Calculated properties

We ran r2SCAN+rVV10 on Cd2GeI6 in R-3m and found that its electric field gradient Vzz at Cd is -0.071 ×10²¹ V/m², its Cd quadrupolar asymmetry parameter ηQ is 0.00, its electric field gradient Vzz at Ge is 0.40 ×10²¹ V/m², its Ge quadrupolar asymmetry parameter ηQ is 0.00, its modulus of the germanium nuclear quadrupole coupling e²Qq/h is 1.89 MHz and its highest zero-field quadrupole resonance frequency of the Ge nuclei is 0.315 MHz. We ran DFT-r2SCAN on AlErZn in P63/mmc and found that its resistivity–mean free path product along the worst axis is 13.7 ×10⁻¹⁶ Ω m². When Im-3m W(100) on Fd-3m Gd2Ti2O7(100) is calculated with r2SCAN+rVV10 (remark: this method failed a lab check: work of separation), the work of separation (WoS) is 2.04 J/m². We ran HSE06 + spin-orbit coupling on Ga0.8125Al0.1875N/Ga0.125Al0.875N, coherently strained to (0001)-oriented Ga0.8125Al0.1875N and found that its band offset CBM(Al0.875Ga0.125N) − CBM(Al0.1875Ga0.8125N) is 0.906 eV, its calculated bandgap of Ga0.8125Al0.1875N is 3.60 eV and its calculated bandgap of Ga0.125Al0.875N is 4.90 eV. We ran r2SCAN with HSE06 band edges on interstitial H in CaTiSiO5 in C2/c (in the growth that favours it most) (remark: further charges may be stable) and found that its formation energy (EF = Eg/2) is -0.19 eV. We ran DFT-r2SCAN on FGe6Sr10 in I-42m and found that its N(EF) is 0.49 per eV per atom. When Co3Ga in Pmmn is calculated with DFT-r2SCAN (remark: metallic, and in good metals electrons carry most of the heat), the B/G is 3.21, the compressional wave velocity is 5.48 km/s, the transverse sound velocity is 2.57 km/s, the Debye-averaged speed of sound is 2.90 km/s, the ΘD is 384 K and the κ_min is 1.2 W m-1 K-1. We ran PBEsol + spin-orbit coupling on CaCu5-type Pt5Sr and found that its electron–phonon coupling constant λ is 0.30, its Σλ_ν/λ for the three lowest phonon branches (ν = 1–3) is 36 %, its superconducting transition temperature is 0.00 K, its anisotropic superconducting transition temperature is 0.00 K, its electronic specific heat coefficient γ including electron-phonon enhancement is 9.2 mJ/(K² mol of formula units) and its sum of the spin-up and spin-down DOS at the Fermi energy is 0.50 per eV per atom. When wurtzite-derived magnesium germanium nitride is calculated with DFT-r2SCAN, the high-frequency dielectric constant is 4.64, the vibrational part of the static dielectric constant is 4.06, the refractive index n is 2.15, the n_max − n_min is 0.045, the reflectivity below the band gap is 0.134 and the optical polarizability is 6.15 Å³ per formula unit. When Cu2LaNdO4 in P-3m1 is calculated with DFT-HSE06 (remark: 4f levels left out), the calculated band-gap energy is 3.78 eV. We ran DFT-r2SCAN on Li2PbO3 (lithium metaplumbate) in C2/c and found that its bulk modulus is 92 GPa. We ran r2SCAN+rVV10 with HSE06 band edges on LiTl(100) [Pm-3m] on a Ba3SiO5(001) [I4/mcm] substrate (remark: this method failed a lab check: a barrier's change between two metals on one substrate) and found that its electron injection barrier is 2.17 eV and its hole injection barrier is 2.77 eV. We ran HSE06+BSE on BaLa2O6Pb in R-3 (remark: doubtful) and found that its Eb^exc of the direct-exciton ground state is 1.022 eV, its first bright exciton energy EX is 3.709 eV, its lowest photon energy hν with α ≥ 10 μm⁻¹ is 3.576 eV, its R(589 nm) is 12.71 % and its n at 589 nm is 2.108. We ran DFT-r2SCAN on Ti2Mn2Fe2GeSi in P-4m2 and found that its ε1 at 633 nm is 5.0 and its imaginary dielectric function ε2(633 nm) is 24. We ran DFT-r2SCAN on CrHf2Pt9 in P4/mmm and found that its density of states at the Fermi level with spin-orbit coupling is 0.67 per eV per atom and its cohesive energy per atom with spin-orbit coupling (SOC) is 6.00 eV/atom. We ran r2SCAN+rVV10 on NaTl2InBr4 in P2/m and found that its Na–Br nearest-neighbor distance is 3.04 Å, its In–Br nearest-neighbor distance is 3.21 Å and its Tl–Br nearest-neighbor distance is 3.23 Å. When LaMg9Pd2 in I41/amd is calculated with DFT-r2SCAN, the unscreened free-electron (Drude) plasma energy is 2.97 eV, the minimum unscreened plasma energy over polarizations is 2.78 eV, the lowest plasmon energy is 10.70 eV, the plasmonic quality factor −ε1/ε2 at 633 nm is 0.97, the solar absorptance of an opaque sample is 28 % and the visible light transmittance of a 10 nm film is 33 %. We ran DFT-r2SCAN on Mg3Ta2O8 in C2/c (at 600 K) and found that its single-grain lattice thermal conductivity κl (a axis, 100 nm grain) is 2.5 W m-1 K-1, its lattice contribution to the thermal conductivity along b within one grain of size 100 nm is 2.4 W m-1 K-1 and its single-grain lattice thermal conductivity κl (c axis, 100 nm grain) is 2.3 W m-1 K-1. When Hf3Nb2In3 in Immm is calculated with DFT-r2SCAN, the ε2^inter(0.5 eV) is 62, the ε2^inter(0.75 eV) is 48, the ε2^inter(1 eV) is 38, the ε2^inter(1.25 eV) is 28, the ε2^inter(1.5 eV) is 26 and the ε2^inter(2 eV) is 28. When La2CuAlS5 in Cmc21 is calculated with DFT-r2SCAN, the mean La Bader volume is 20.3 Å³, the mean Cu Bader volume is 13.3 Å³, the mean Al Bader volume is 5.2 Å³ and the mean S Bader volume is 26.4 Å³. We ran DFT-r2SCAN on rock-salt lithium fluoride and found that its calculated minimum direct band gap is 10.33 eV. In experiments on it, the band gap is 14.2 eV. When Ti7GaN2 in Fm-3m is calculated with DFT-r2SCAN, the d ln M/d ln V is 0.33. When Nb2NiGa3 in P63/mmc is calculated with DFT-r2SCAN, the Ga 4p orbital occupancy per atom is 2.3 and the centroid of the occupied Ga 4p PDOS (EF = 0) is -4.09 eV. We ran r2SCAN + spin-orbit coupling on electrons as charge carriers in Ag2Ge3Li3 in Pn-3m (remark: The undoped crystal's own electrons and holes change the coefficient by 10 μV/K or more up to 10²¹ per cm³ at 300 K, up to 10²¹ at 600 K and up to 10²¹ at 900 K, and the second set's often at heavier doping and lower temperature too. Those values hang on the overlap, and on giving electrons and holes the same relaxation time. r2SCAN can close a real gap. HSE06 gives these bands no gap) and found that its absolute Seebeck coefficient S(T = 900 K) at doping level N = 1e+18 cm⁻³ is -19 μV/K, its absolute Seebeck coefficient S(T = 900 K) at doping level N = 1e+19 cm⁻³ is -19 μV/K, its absolute Seebeck coefficient S(T = 900 K) at doping level N = 1e+20 cm⁻³ is -20 μV/K and its absolute Seebeck coefficient S(T = 900 K) at doping level N = 1e+21 cm⁻³ is -30 μV/K. When FH3K4 in I4/mmm is calculated with DFT-HSE06, the calculated band-gap energy is 4.85 eV. When TiOF2 (titanium oxyfluoride) in C2221 is calculated with r2SCAN and r2SCAN+rVV10, the static dielectric constant is 22.8. We ran r2SCAN+rVV10 shifted to the HSE06 gap on C16H12Cl2HgN4O2 in P-1 and found that its 589 nm refractive index along an indicatrix axis inclined at 33° to a is 1.66, its refractive index (589 nm, 20° from c) is 1.94 and its refractive index at 589 nm in a direction 21° from the b axis is 2.38. We ran DFT-PBEsol on Cd4Cu in I4/mmm (keeping the Au4Cu lattice) and found that its near-Fermi-level density of states (DOS, window half-width ≈ 0.2 eV) is 0.292 states/eV per atom. When GeMn2 in P63/mmc (-1% biaxial strain parallel to (0001)) is calculated with DFT-HSE06 (remark: doubtful; without LO-TO splitting), the highest-frequency Γ mode without LO–TO splitting is 233 cm^-1. We ran DFT-r2SCAN on Ag2InMgS4 in I-4 and found that its calculated band-gap energy is 0.00 eV. When C7H10F6O4 in C2/c is calculated with r2SCAN+rVV10, the convex hull distance ΔE_hull is 259 meV atom⁻¹, the crystal binding energy relative to isolated atoms is 4.38 eV/atom and the calculated density is 1.84 g/cm^3. We ran DFT-r2SCAN on Ta2PtPd in Cmmm (+1.5% biaxial strain in the (001) plane, other dimensions held) and found that its near-Fermi-level density of states (DOS, window half-width ≈ 0.2 eV) is 0.617 states/eV per atom, its Fermi-surface average of vF is 5.561 10⁵ m/s and its avg. in-plane stress (+ = tension) is 8.191 GPa.